DFT results

Q: What does DFT-r2SCAN give for Ru solute in Rh at 550 K?
A: The Gibbs energy of GB segregation is -0.090 eV, the lowest site segregation energy ΔE_seg is -0.081 eV and the solute misfit volume is -0.249 Å3.